r²SCAN run on Mg2HfZrRh4 (P4/mmm, tetragonal) finished: plasma frequency ωp = 3.20 eV, root-mean-square Fermi velocity = 5.17 ×10⁵ m/s, interconnect figure of merit ρλ = 27.1 ×10⁻¹⁶ Ω m², minimum plasma frequency = 3.10 eV, largest intraband plasma frequency = 3.38 eV, ρλ along the most favorable axis = 24.6 ×10⁻¹⁶ Ω m²
first-order quasi-harmonic phonons in HSE06 (with r2SCAN's k-mesh correction) run on MgZn2S3 (Cmc21, orthorhombic) finished: HSE06 volume at room temperature including vibrational effects = 21.04 Å³ per atom, fraction of the positive contribution to thermal expansion canceled by modes with negative Grüneisen parameters at room temperature (HSE06) = 16 %
r²SCAN run on YCr2B6 (Immm, orthorhombic) finished: shear elastic modulus = 186 GPa, E-modulus = 428 GPa, lateral contraction ratio ν = 0.15, mass per unit volume = 5.17 g/cm³, hydrostatic bulk modulus = 203 GPa, universal elastic anisotropy (AU) = 0.24
r2SCAN+U+rVV10 run on Rb2CuBr3Cl (Immm, orthorhombic) finished: magnetisation μ0M = 0.054 T, spin polarization at the Fermi level = -57 %
r2SCAN + SOC run on Ba7Pd(BO3)6 (R-3), holes (remark: The holes are so heavy that they may hop rather than move in bands, which the calculation assumes) finished: thermopower at 900 K for a doping level of 1e+18 cm⁻³ = 824 μV K⁻¹, thermopower at 900 K for a doping level of 1e+19 cm⁻³ = 625 μV K⁻¹, thermopower at 900 K for a doping level of 1e+20 cm⁻³ = 427 μV K⁻¹, thermopower at 900 K for a doping level of 1e+21 cm⁻³ = 228 μV K⁻¹
optPBE-vdW run on TiPtSi (Pnma, orthorhombic) finished: average volume per atom = 15 Å³ per atom
r2SCAN+rVV10 run on R-3m PtCoO2(0001) on R-3m Ba3V2O8(0001) finished: closest atomic contact across the interface = 2.16 Å, dipole-induced potential shift at the interface = 4.57 eV
r²SCAN run on Sr2AuGeSi2 (Fmmm) finished: C44 = 36.6 GPa, C55 = 62.3 GPa, C66 = 35.0 GPa
r²SCAN run on LaNiGe3 (I4mm, tetragonal) finished: spectral width of the hyperbolic regime = 0.00 eV, avg. Im ε_inter for λ from 800 to 2500 nm = 35
r²SCAN run on Ta2NbSb (P42/mmc, tetragonal) finished: interband ε2 at 0.5 eV = 81, interband ε2 at 0.75 eV = 55, interband ε2 at 1 eV = 39, interband ε2 at 1.25 eV = 32, interband ε2 at 1.5 eV = 32, interband ε2 at 2 eV = 24
r²SCAN run on Y2Pt9Al (Cmmm) finished: theoretical energy gap including spin-orbit interaction = 0.00 eV
r²SCAN run on K3AlF6 (Fm-3m) finished: average volume per atom = 16 Å³ per atom
r²SCAN run on Ca2Au3Al2 (Cmcm) finished: plasma frequency ωp = 3.69 eV, root-mean-square Fermi velocity = 5.66 ×10⁵ m/s, interconnect figure of merit ρλ = 23.0 ×10⁻¹⁶ Ω m², minimum plasma frequency = 2.96 eV, largest intraband plasma frequency = 4.70 eV, ρλ along the most favorable axis = 15.4 ×10⁻¹⁶ Ω m²
r2SCAN+rVV10 run on TlAgScCl6 (C2, monoclinic) finished: net spin moment = 0.0 μ_B/atom
r²SCAN run on PdGeF6 (P-31c, trigonal) finished: number of electrons in occupied 4d states per Pd atom = 8.2, normalized first moment of the occupied Pd 4d projected density of states about the VBM = -1.13 eV, number of electrons in occupied 4s states per Ge atom = 0.5, normalized first moment of the occupied Ge 4s projected density of states about the VBM = -8.28 eV, number of electrons in occupied 4p states per Ge atom = 0.7, normalized first moment of the occupied Ge 4p projected density of states about the VBM = -5.48 eV
r2SCAN+U run on MnGeO4 (Cmmm, orthorhombic), calculated at 300 K finished: phonon thermal conductivity (κph) = 48 W/mK, lattice thermal conductivity κl in the absence of isotopic disorder = 50 W/mK, lattice thermal conductivity κL for 100 nm grains = 25 W/mK, lattice contribution to the thermal diffusivity = 16 mm²/s, constant-volume heat capacity = 3.04 MJ/(m³ K), Cv-weighted anharmonic phonon linewidth as % of frequency = 0.75